NaLuF4 (#36) by r2SCAN => total magnetic moment 0.00 μB per formula unit